Simulation summary

compound  space group  theory  field gradient Vzz (Cr) [×10²¹ V/m²]  field gradient's asymmetry (Cr)  quadrupole coupling size (Cr) [MHz]  highest NQR line (Cr) [MHz]  field gradient Vzz (Te) [×10²¹ V/m²]  field gradient's asymmetry (Te)
CrTeI  Pmmn, No. 59  r2SCAN+rVV10  2.66  0.42  9.64  4.96  -8.99  0.62